[GGA-PBE] In3BP4 [P-43m]: energy of mixing ΔE_mix (reference states: InP and BP, both in space group F-43m) = 213.4 meV atom⁻¹